First-principles data

| compound | space group | functional | remark | me* [m0] |
|---|---|---|---|---|
| KI2 | C2/m | r²SCAN | - | 0.82 |
| Ra4S3O | C2/m | r²SCAN | doubtful | 0.61 |
| RaAgSF | P4/nmm | SCAN | - | 0.30 |
| cubic Cr3B7O13Cl | - | r²SCAN+U | - | 31.00 |
| Nb2Ba6O11 | P1 | r²SCAN | - | 2.30 |
| PaCaCs2S4 | P2/m | r²SCAN+rVV10 | - | 0.74 |
| CO2 | P6222 | GGA-PBEsol | - | 1.18 |
| MgAl2O4 | Cmcm | LDA | - | 0.39 |